r²SCAN predicts that rhombohedral TlBiSe2 (R-3m) has a volume of 30.0 Å³/atom.
r2SCAN+rVV10 predicts that trigonal Zr2CH2 (P-3m1) has a volume of 10.7 Å³/atom.